Calculations on C10H16ClN in #4 with r²SCAN + spin-orbit coupling yield a valence spin splitting of 0.00 meV and a conduction spin splitting of 0.00 meV. Calculations on a (11-20)-oriented surface of ordered In0.4Al0.6P0.8Sb0.2 in #160 (t_film = 6.1 Å) with r²SCAN yield a surface electron affinity of 4.78 eV. Calculations on Co2PtSe4 in #227 with r²SCAN yield an absorption of a small sphere in water (400 to 700 nm) of 17 μm²/μm³ and an absorption of a small sphere in water (700 to 1350 nm) of 6.3 μm²/μm³. Calculations on ZrZn2Ge2 in Cmcm with r²SCAN yield an electron phonon coupling lambda of 0.42, a three lowest branches share of lambda of 20 %, a superconducting temperature of 0.41 K, a superconducting temperature anisotropic of 0.44 K, a superconducting temperature by McMillan's formula of 0.49 K and a superconducting temperature by Allen and Dynes formula of 0.50 K. Calculations on silver niobium oxide in #63 with r²SCAN + spin-orbit coupling (remark: The undoped crystal's own electrons and holes change the coefficient by 10 μV/K or more up to 10¹⁸ per cm³ at 900 K, and the second set's often at heavier doping and lower temperature too. Those values hang on the gap, and on giving electrons and holes the same relaxation time. r2SCAN usually makes a gap too narrow. HSE06 gives these bands a gap of 2.36 eV) yield a undoped Seebeck coefficient (900 K) of -764 μV/K. With r²SCAN, we obtain for Co15Cu2La2 in #166 a site moments (La) of -0.22 μB and a site moments (Cu) of 0.04 μB. With r²SCAN, we obtain for ordered HfGe0.5Si0.5 in #38 an electrons per atom (filled shells, Si 3p) of 2.8 and a band centre from the Fermi level (filled shells, Si 3p) of -4.24 eV. Calculations on PdTi4Te8 in P-3m1 with r²SCAN yield an energy above competing phases of 20 meV/atom and a states at Fermi level of 0.41 per eV per atom. Calculations on CoPt2 in I41/amd with r²SCAN yield a plasma frequency of 4.45 eV, a rms Fermi velocity of 3.65 ×10⁵ m/s, a resistivity times mean free path of 11.3 ×10⁻¹⁶ Ω m², a lowest plasma frequency of 4.09 eV, a highest plasma frequency of 4.63 eV and a resistivity times mean free path along best axis of 10.3 ×10⁻¹⁶ Ω m². Calculations on InLaMg in #189 with r²SCAN yield a shear modulus of 34.6 GPa, a Young's modulus of 84.1 GPa, a Poisson ratio of 0.22, a density of 5.36 g/cm³, a hydrostatic bulk modulus of 49.1 GPa and a universal anisotropy index of 0.38. With r²SCAN, we obtain for V_Pd^{0} in Ge2Pd2Y in #139 (in the palladium-rich limit) a formation energy of 1.26 eV. With HSE06, we obtain for CdI3 in #5 (+2.4% biaxial strain parallel to (100)) a calculated smallest direct gap of 2.899 eV and a median energy of the optical transitions of 6.307 eV.